First-principles data

BaSnS2 (barium tin sulfide) (P2_1/c, no. 14) / LAK / volume of the unit cell 497.8 Å³ / number of atoms in the cell 16 / volume per atom 31.11 Å³